Calculated properties

[DFT-HSE06] ScPtAl (P-62m): computed bandgap energy = 0.00 eV
[r2SCAN with HSE06 band edges] rock-salt BaO (Fm-3m), interstitial Li: ε(+/0) − Ev = 3.32 eV, Ec − ε(+/0) = 0.00 eV
[DFT-r2SCAN] IrMn₂Ge (P4/mmm): slope of ln(magnetic moment) vs. ln(volume) = 0.66, incompressibility K = 159 GPa
[r2SCAN+rVV10 shifted to the HSE06 gap] AgSe₂Cl (P2₁/c): long-wavelength index of refraction = 2.62, high-frequency dielectric constant = 6.84, real refractive index (589 nm) = 2.94, Δn (long-wavelength limit) = 0.127, double refraction for 589 nm light = 0.197, absorption threshold for vertical transitions at α = 1 μm⁻¹ = 2.50 eV
[DFT-r2SCAN] GaLa₄Ge₂ (I-42d): average Bader charge of La = 1.32 e, average Bader charge of Ga = -1.63 e, average Bader charge of Ge = -1.83 e
[DFT-r2SCAN] La₃AsO₃ (C2/m): E_hull = 26 meV per atom, cohesive energy Ec = 6.44 eV per atom, crystal density = 6.06 g/cm^3
[r2SCAN+rVV10 with the gap of HSE06, with independent particles] Sb₃AsO₆ (Pc): optical constant k of the film at 193 nm = 1.23, film refractive index at 193 nm = 2.40
[DFT-HSE06] rock salt scandium nitride (Fm-3m), +1.5% biaxial strain in the (110) plane, other dimensions held: computed min. direct gap = 1.961 eV, ΔE vs. the undeformed cell = 8.484 meV per atom, ⟨σ∥⟩ (tension positive) = 7.758 GPa [expt.: unstrained ScN (rock-salt, Fm-3m): smallest direct gap = 2.1 eV]